Compound, Symmetry, Theory, Result
SrLaAuTe₂S, "Cmcm, #63", r2SCAN+rVV10, electron effective mass for density of states calculations 0.51 m_0; effective density of states in the conduction band at 300 K 9.2e+18 cm^-3; energy distance from the lowest conduction band to the next 0.10 eV; effective mass of holes 0.69 m_0; mdh* 1.1 m_0; valence band effective density of states Nv at 300 K 3e+19 cm^-3
Li₂AgNp₃S₈, "R3m, #160", r2SCAN, electron effective mass for density of states calculations 4.2 m_0; effective density of states in the conduction band at 300 K 2.2e+20 cm^-3; energy distance to the next-lowest conduction band with the same spin orientation 0.15 eV; energy separation to the opposite-spin conduction band minimum 1.10 eV; effective mass of holes 2.8 m_0; mdh* 2.3 m_0
Sr4Zr4O11, Pm, r2SCAN, electron effective mass for density of states calculations 1.2 m_0; effective density of states in the conduction band at 300 K 3.3e+19 cm^-3; energy distance from the lowest conduction band to the next 0.05 eV; effective mass of holes 0.38 m_0; mdh* 0.35 m_0; valence band effective density of states Nv at 300 K 5.1e+18 cm^-3
Na₃CeY₂Se₆, "C2/m, #12", r2SCAN+rVV10, electron effective mass for density of states calculations 1.1 m_0; effective density of states in the conduction band at 300 K 2.9e+19 cm^-3; energy distance to the next-lowest conduction band with the same spin orientation 0.09 eV; energy separation to the opposite-spin conduction band minimum 0.07 eV; mdh* 22 m_0; valence band effective density of states Nv at 300 K 2.6e+21 cm^-3
Tl₈HfMo₆O₂₄, "C2/m, #12", r2SCAN, electron effective mass for density of states calculations 4.9 m_0; effective density of states in the conduction band at 300 K 2.7e+20 cm^-3; energy distance from the lowest conduction band to the next 0.01 eV; effective mass of holes 4.4 m_0; mdh* 4.3 m_0; valence band effective density of states Nv at 300 K 2.3e+20 cm^-3
EuSbF8, P21/m, r2SCAN, electron effective mass for density of states calculations 18 m_0; effective density of states in the conduction band at 300 K 1.8e+21 cm^-3; energy distance to the next-lowest conduction band with the same spin orientation 0.00 eV; energy separation to the opposite-spin conduction band minimum 3.28 eV; mdh* 27 m_0; valence band effective density of states Nv at 300 K 3.6e+21 cm^-3
RbKRhCl₆, "P312, #149", r2SCAN+rVV10, electron effective mass for density of states calculations 6.6 m_0; effective density of states in the conduction band at 300 K 4.2e+20 cm^-3; energy distance to the next-lowest conduction band with the same spin orientation 1.80 eV; effective mass of holes 11 m_0; mdh* 10 m_0; valence band effective density of states Nv at 300 K 7.9e+20 cm^-3
Li4YNp3S8, R-3m, r2SCAN, electron effective mass for density of states calculations 0.43 m_0; effective density of states in the conduction band at 300 K 7.2e+18 cm^-3; energy distance to the next-lowest conduction band with the same spin orientation 0.01 eV; energy separation to the opposite-spin conduction band minimum 0.47 eV; effective mass of holes 0.99 m_0; mdh* 2.4 m_0
RbCuAuCl6, P1, r2SCAN+rVV10, electron effective mass for density of states calculations 8.3 m_0; effective density of states in the conduction band at 300 K 6e+20 cm^-3; energy distance to the next-lowest conduction band with the same spin orientation 0.31 eV; energy separation to the opposite-spin conduction band minimum 0.33 eV; effective mass of holes 16 m_0; mdh* 9.9 m_0
Sr4PbSe5, I4/m, r2SCAN+rVV10, electron effective mass for density of states calculations 4.4 m_0; effective density of states in the conduction band at 300 K 2.3e+20 cm^-3; energy distance from the lowest conduction band to the next 0.72 eV; effective mass of holes 0.42 m_0; mdh* 3.2 m_0; valence band effective density of states Nv at 300 K 1.4e+20 cm^-3
Li₃FeO₂F₂, "P2/c, #13", r2SCAN+U, electron effective mass for density of states calculations 21 m_0; effective density of states in the conduction band at 300 K 2.4e+21 cm^-3; energy distance to the next-lowest conduction band with the same spin orientation 0.00 eV; effective mass of holes 24 m_0; mdh* 18 m_0; valence band effective density of states Nv at 300 K 2e+21 cm^-3
Ra₃TiS₅, "I4/mcm, #140", r2SCAN+rVV10, electron effective mass for density of states calculations 2.3 m_0; effective density of states in the conduction band at 300 K 9e+19 cm^-3; energy distance from the lowest conduction band to the next 0.20 eV; effective mass of holes 1.1 m_0; mdh* 2.2 m_0; valence band effective density of states Nv at 300 K 8.2e+19 cm^-3
C14H18Cl2N2S2, P21/c, r2SCAN+rVV10, electron effective mass for density of states calculations 4.4 m_0; effective density of states in the conduction band at 300 K 2.3e+20 cm^-3; energy distance from the lowest conduction band to the next 0.00 eV; effective mass of holes 10 m_0; mdh* 10 m_0; valence band effective density of states Nv at 300 K 8.1e+20 cm^-3
Na₂AgZnF₈, "P-1, #2", r2SCAN, electron effective mass for density of states calculations 22 m_0; effective density of states in the conduction band at 300 K 2.7e+21 cm^-3; energy distance to the next-lowest conduction band with the same spin orientation 0.87 eV; effective mass of holes 6.6 m_0; mdh* 11 m_0; valence band effective density of states Nv at 300 K 9.7e+20 cm^-3
t-sodium tetrathioantimonate, -, r2SCAN, electron effective mass for density of states calculations 1.0 m_0; effective density of states in the conduction band at 300 K 2.5e+19 cm^-3; energy distance from the lowest conduction band to the next 0.07 eV; effective mass of holes 1.6 m_0; mdh* 2.5 m_0; valence band effective density of states Nv at 300 K 1e+20 cm^-3
YNi₂SbO₆, "R3, #146", r2SCAN+U, electron effective mass for density of states calculations 0.35 m_0; effective density of states in the conduction band at 300 K 5.3e+18 cm^-3; energy distance to the next-lowest conduction band with the same spin orientation 0.71 eV; energy separation to the opposite-spin conduction band minimum 0.02 eV; effective mass of holes 7.4 m_0; mdh* 14 m_0
gallia, "P6₃/mmc, #194", r2SCAN, electron effective mass for density of states calculations 0.25 m_0; effective density of states in the conduction band at 300 K 3.1e+18 cm^-3; energy distance from the lowest conduction band to the next 1.69 eV; effective mass of holes 1.3 m_0; mdh* 1.8 m_0; valence band effective density of states Nv at 300 K 6.1e+19 cm^-3
LiTlPu₂O₈, "Cmmm, #65", r2SCAN, electron effective mass for density of states calculations 4.7 m_0; effective density of states in the conduction band at 300 K 2.6e+20 cm^-3; energy distance to the next-lowest conduction band with the same spin orientation 0.15 eV; effective mass of holes 5.7 m_0; mdh* 11 m_0; valence band effective density of states Nv at 300 K 8.9e+20 cm^-3
Eu₄B₄O₁₁F₂, "C2/c, #15", r2SCAN, electron effective mass for density of states calculations 21 m_0; effective density of states in the conduction band at 300 K 2.5e+21 cm^-3; energy distance to the next-lowest conduction band with the same spin orientation 0.00 eV; energy separation to the opposite-spin conduction band minimum 3.95 eV; effective mass of holes 7.6 m_0; mdh* 5.5 m_0
Ho₂(CO₃)₃, "I2₁3, #199", r2SCAN, electron effective mass for density of states calculations 12 m_0; effective density of states in the conduction band at 300 K 9.9e+20 cm^-3; energy distance from the lowest conduction band to the next 0.00 eV
ErP₃O₉, "Cc, #9", r2SCAN, electron effective mass for density of states calculations 0.54 m_0; effective density of states in the conduction band at 300 K 1e+19 cm^-3; energy distance from the lowest conduction band to the next 1.03 eV; effective mass of holes 7.5 m_0; mdh* 10 m_0; valence band effective density of states Nv at 300 K 8.1e+20 cm^-3
C30H24N6, P-1, r2SCAN+rVV10, electron effective mass for density of states calculations 6.0 m_0; effective density of states in the conduction band at 300 K 3.7e+20 cm^-3; energy distance from the lowest conduction band to the next 0.01 eV; effective mass of holes 7.9 m_0; mdh* 7.3 m_0; valence band effective density of states Nv at 300 K 5e+20 cm^-3
MnAmTeO₆, "C2/c, #15", r2SCAN+U, electron effective mass for density of states calculations 4.7 m_0; effective density of states in the conduction band at 300 K 2.6e+20 cm^-3; energy distance to the next-lowest conduction band with the same spin orientation 0.00 eV; energy separation to the opposite-spin conduction band minimum 1.19 eV; effective mass of holes 12 m_0; mdh* 5.3 m_0
Li6FeV(CO3)2(PO4)2, Pm, r2SCAN+U, electron effective mass for density of states calculations 24 m_0; effective density of states in the conduction band at 300 K 3e+21 cm^-3; energy distance to the next-lowest conduction band with the same spin orientation 0.24 eV; mdh* 27 m_0; valence band effective density of states Nv at 300 K 3.6e+21 cm^-3; E(VB) − E(VB−1) in the spin channel of the valence-band maximum 0.07 eV